Calculated properties

crystal	space group	functional	result	lab value
CdZn(SeCN)4	I-4	DFT (r2SCAN)	high-frequency dielectric constant ε$_∞$ 3.41; lowest zone-center optical phonon frequency 42 cm⁻¹; highest Γ-point phonon frequency including LO–TO splitting 2215 cm⁻¹	-
Bi$_2$PdCs$_2$	#63	DFT (r2SCAN)	high-frequency dielectric constant ε$_∞$ 9.05	-
TlAgHfTe3	P21/m	DFT-PBEsol	high-frequency dielectric constant ε$_∞$ 16.80; lowest zone-center optical phonon frequency 27 cm⁻¹; highest Γ-point phonon frequency including LO–TO splitting 180 cm⁻¹; average Born effective charge of Tl 2.63 e; maximum principal refractive index n$_{max}$ 4.63	-
barium diazide	#166	DFT (r2SCAN)	high-frequency dielectric constant ε$_∞$ 2.76; lowest zone-center optical phonon frequency 83 cm⁻¹; highest Γ-point phonon frequency including LO–TO splitting 2260 cm⁻¹	-
Pb3Sb2Te6	P2/m	DFT (r2SCAN)	high-frequency dielectric constant ε$_∞$ 22.68	-
LiCs$_2$AsO$_4$	#36	DFT (r2SCAN)	high-frequency dielectric constant ε$_∞$ 2.75; lowest zone-center optical phonon frequency 44 cm⁻¹; highest Γ-point phonon frequency including LO–TO splitting 853 cm⁻¹	-
ReGaCs$_2$O$_6$	#2	DFT (r2SCAN)	high-frequency dielectric constant ε$_∞$ 2.65; lowest zone-center optical phonon frequency 10 cm⁻¹; highest Γ-point phonon frequency including LO–TO splitting 1006 cm⁻¹	-
PO2	Pnma	hybrid DFT (HSE06)	high-frequency dielectric constant ε$_∞$ 2.76; lowest zone-center optical phonon frequency 62 cm⁻¹; highest Γ-point phonon frequency including LO–TO splitting 1348 cm⁻¹	-
LiSr3NbO6	R-3c	hybrid DFT (HSE06)	high-frequency dielectric constant ε$_∞$ 3.63; lowest zone-center optical phonon frequency 65 cm⁻¹; highest Γ-point phonon frequency including LO–TO splitting 744 cm⁻¹	-
AlKSi$_2$O$_6$	#4	DFT-PBEsol	high-frequency dielectric constant ε$_∞$ 2.37; lowest zone-center optical phonon frequency 65 cm⁻¹; highest Γ-point phonon frequency including LO–TO splitting 1160 cm⁻¹; dielectric factor 1/ε∞ − 1/ε0 in the Fröhlich coupling 0.250	AlKSi2O6 (leucite, I41/a): electronic permittivity = 2.27 (above 10^12 Hz)
Na2Be3Al2F14	P21	DFT (r2SCAN)	high-frequency dielectric constant ε$_∞$ 1.72	-
NiK$_2$P$_2$	#63	DFT (r2SCAN)	high-frequency dielectric constant ε$_∞$ 7.27; frequency of the lowest-lying optical mode 83 cm⁻¹; highest Γ-point phonon frequency including LO–TO splitting 503 cm⁻¹; maximum principal refractive index n$_{max}$ 3.27; average Born effective charge of Ni -0.45 e	-
Li$_2$NaF$_3$	#189	DFT (r2SCAN)	high-frequency dielectric constant ε$_∞$ 1.74	-
Pb$_2$SeBr$_2$	#62	DFT (r2SCAN)	high-frequency dielectric constant ε$_∞$ 7.48	-
PtGeSe	#29	DFT (r2SCAN)	high-frequency dielectric constant ε$_∞$ 19.17; frequency of the lowest-lying optical mode 101 cm⁻¹; highest Γ-point phonon frequency including LO–TO splitting 276 cm⁻¹; maximum principal refractive index n$_{max}$ 4.40; average Born effective charge of Pt -2.56 e	-
delta-aluminium oxide hydroxide	#31	hybrid DFT (HSE06)	high-frequency dielectric constant ε$_∞$ 2.98; lowest zone-center optical phonon frequency 285 cm⁻¹; highest Γ-point phonon frequency including LO–TO splitting 3056 cm⁻¹	-
MgLa$_2$O$_4$	#64	DFT (r2SCAN)	high-frequency dielectric constant ε$_∞$ 4.46; lowest zone-center optical phonon frequency 62 cm⁻¹; highest Γ-point phonon frequency including LO–TO splitting 704 cm⁻¹; lowest IR-active phonon frequency 100 cm⁻¹; Δn(0) 2.29	-
MgCs$_2$F$_4$	#139	DFT (r2SCAN)	high-frequency dielectric constant ε$_∞$ 2.32; lowest zone-center optical phonon frequency 66 cm⁻¹; highest Γ-point phonon frequency including LO–TO splitting 529 cm⁻¹	-
Pb$_2$PoSe	#166	DFT (r2SCAN)	high-frequency dielectric constant ε$_∞$ 24.58	-
K$_4$Po$_2$Te	#166	DFT (r2SCAN)	high-frequency dielectric constant ε$_∞$ 4.88	-
ferroelectric tin hexathiohypodiphosphate	-	DFT (r2SCAN)	high-frequency dielectric constant ε$_∞$ 6.52; lowest zone-center optical phonon frequency 32 cm⁻¹; highest Γ-point phonon frequency including LO–TO splitting 612 cm⁻¹	-
zirconium chloride	#12	DFT (r2SCAN)	high-frequency dielectric constant ε$_∞$ 3.48	-
BeKAs	#63	hybrid DFT (HSE06)	high-frequency dielectric constant ε$_∞$ 4.73; lowest zone-center optical phonon frequency 30 cm⁻¹; highest Γ-point phonon frequency including LO–TO splitting 665 cm⁻¹	-
Mo$_2$YRbO$_8$	#60	DFT (r2SCAN)	high-frequency dielectric constant ε$_∞$ 3.23; lowest zone-center optical phonon frequency 15 cm⁻¹; highest Γ-point phonon frequency including LO–TO splitting 968 cm⁻¹	-
Cs2CdSn4	Imm2	DFT (r2SCAN)	high-frequency dielectric constant ε$_∞$ 7.34	-
LiGe$_2$N$_3$	#36	DFT (r2SCAN)	high-frequency dielectric constant ε$_∞$ 4.82; lowest zone-center optical phonon frequency 166 cm⁻¹; highest Γ-point phonon frequency including LO–TO splitting 957 cm⁻¹; dielectric factor 1/ε∞ − 1/ε0 in the Fröhlich coupling 0.0978	-
ZnTl$_2$F$_4$	#139	DFT (r2SCAN)	high-frequency dielectric constant ε$_∞$ 3.40; frequency of the lowest-lying optical mode 35 cm⁻¹; highest Γ-point phonon frequency including LO–TO splitting 420 cm⁻¹	-
Pb2(BO3)F	P1	DFT (r2SCAN)	high-frequency dielectric constant ε$_∞$ 4.10; lowest zone-center optical phonon frequency 30 cm⁻¹; highest Γ-point phonon frequency including LO–TO splitting 1317 cm⁻¹	-
dithallium sulfide	#157	DFT (r2SCAN)	high-frequency dielectric constant ε$_∞$ 12.03	-
Al$_2$PbS$_4$	#66	DFT (r2SCAN)	high-frequency dielectric constant ε$_∞$ 5.94; frequency of the lowest-lying optical mode 13 cm⁻¹; highest Γ-point phonon frequency including LO–TO splitting 513 cm⁻¹	-
VO2F	Cc	DFT (r2SCAN)	high-frequency dielectric constant ε$_∞$ 4.14; lowest zone-center optical phonon frequency 89 cm⁻¹; highest Γ-point phonon frequency including LO–TO splitting 1029 cm⁻¹; mean polar phonon frequency 173 cm⁻¹	-
SnBeHg$_2$S$_4$	#121	DFT (r2SCAN)	high-frequency dielectric constant ε$_∞$ 8.39; frequency of the lowest-lying optical mode 23 cm⁻¹; highest Γ-point phonon frequency including LO–TO splitting 512 cm⁻¹; maximum principal refractive index n$_{max}$ 3.00; average Born effective charge of Sn 3.04 e	-